DFT results

Calculations on Nb2WTe6 (#12) with MACE-MPA-0 (machine-learned potential) (remark: doubtful: it includes the strain energy of another functional's geometry) yield an E_form of -0.34 eV per atom.
Calculations on L21 Co2CrAl with r²SCAN yield an E_form of -0.20 eV per atom.
Calculations on ThTaN3 (Pm-3m) with r²SCAN yield an E_form of -1.49 eV per atom.
With HSE06, we obtain for Ba2Sr2AgAuO4F2 (#8) (superlattice period 2 + 2) an E_form of -2.38 eV per atom.